First-principles data

crystal & space group & case & method & remark & result \\
\hline
Cs$_{2}$LiInF$_{6}$ & P$\bar{3}$m1 & - & HSE06 hybrid DFT & - & cell parameter a 6.405 Å; unit-cell edge length c 5.388 Å; density 4.351 g/cc; average nearest-neighbor distance ⟨d$_{NN}$⟩ 2.297 Å; d$_{min}$(Cs–first shell) 3.188 Å; first-shell Cs bond distance (max.) 3.228 Å \\
LaCu2In & Fm-3m & - & r2SCAN meta-GGA & - & interband ε$_{2}$ at 0.5 eV 44; interband ε$_{2}$ at 0.75 eV 33; interband ε$_{2}$ at 1 eV 25; interband ε$_{2}$ at 1.25 eV 34; interband ε$_{2}$ at 1.5 eV 37; interband ε$_{2}$ at 2 eV 19 \\
Nowotny chimney-ladder Mn$_{15}$Si$_{26}$ & - & - & RPBE & - & net magnetic moment μ 0.02 Bohr magnetons per atom \\
Y$_{6}$Au$_{5}$Ga & Immm & - & r2SCAN meta-GGA & - & optical absorption per unit volume of a small spherical particle in water between 400 and 700 nm 24 μm²/μm³; optical absorption per unit volume of a small spherical particle in water between 700 and 1350 nm 8.3 μm²/μm³ \\
La$_{3}$SbS$_{6}$ & Cmc2$_{1}$ & Sb$_{La}$ defect, Wyckoff site 8b, x = 0.19, y = 0.4, z = 0.08 & r²SCAN+rVV10 with HSE06 band edges & further charges may be stable & unpaired electron count at charge +2 0.00; unpaired electron count at charge +1 1; unpaired electron count at charge 0 0.00 \\
MnIr3Al2 & P4/mmm & - & r2SCAN meta-GGA & - & avg. Im ε$_{inter}$ for λ from 800 to 2500 nm 22 \\
Cs$_{3}$Na(O$_{2}$)$_{4}$ & I$\bar{4}$2m & - & r2SCAN meta-GGA & - & m$_{e}$* (DOS) 12 m_e; effective density of states for electrons at room temperature 1.1e+21 cm⁻³; energy offset of the next same-spin conduction band 0.07 eV; hole effective mass m$_{h}$* 38 m_e; m$_{h}$* (DOS) 25 m_e; effective density of states at the valence band edge at room temperature 3.1e+21 cm⁻³ \\
SnGeSe2 & Pmn21 & - & r²SCAN+rVV10 & - & elastic constant C$_{44}$ 21.6 GPa; elastic constant C$_{55}$ 36.1 GPa; elastic constant C$_{66}$ 18.1 GPa \\
BaSr$_{2}$Pd$_{2}$ & Cmc2$_{1}$ & - & r²SCAN+rVV10 & - & average Bader charge of Ba 0.90 e; average Bader charge of Sr 0.95 e; average Bader charge of Pd -1.40 e \\
MoMnAs(110) slab & F$\bar{4}$3m & 7.9 Å slab & r2SCAN meta-GGA & - & work function Φ 4.33 eV \\
AlGa$_{3}$N$_{4}$(010) [wurtzite (11-20)]/trigonal GeO$_{2}$(10$\bar{1}$0) & - & - & r²SCAN+rVV10 with HSE06 band edges & - & valence band discontinuity ΔE$_{v}$ (positive if higher in AlGa$_{3}$N$_{4}$) 1.19 eV; conduction band discontinuity ΔE$_{c}$ (positive if higher in AlGa$_{3}$N$_{4}$) -0.51 eV \\
Hg$_{3}$STe$_{2}$(100) slab & Imm2 & 8.9 Å slab & HSE06 hybrid DFT & doubtful: it includes the strain energy of another functional's geometry & γ$_{surf}$ 0.11 J/m2 \\
HfZr2As3 & Immm & - & r2SCAN meta-GGA & - & formation enthalpy -1.20 eV/atom \\
4H-SiC & P63mc & Ga on Si's site next to O on C's site & HSE06 hybrid DFT & - & association energy (positive = bound) for Fermi level at the valence band maximum 1.62 eV; association energy (positive = bound) for Fermi level in the middle of the gap 1.85 eV; association energy (positive = bound) for Fermi level at the conduction band minimum 0.58 eV; association energy (positive = bound) for neutral defects 3.30 eV \\
Ca$_{2}$CdO$_{3}$ & I4/mmm & - & G0W0 from HSE06 & - & minimum direct G0W0 band gap (HSE06 starting point) 4.58 eV; smallest vertical gap relative to the band gap E$_{g}$, both from HSE06-based G₀W₀ 0.80 eV \\
Zr$_{2}$Pt$_{2}$GaBi & I$\bar{4}$2d & - & r²SCAN+rVV10 & - & formation enthalpy -0.98 eV/atom \\